At the GGA-PBEsol level, ScTi3N4 (space group Pm-3m) shows a square-wire resistivity ρ (w = 8 nm, T = 300 K) of 21.3 μΩ cm.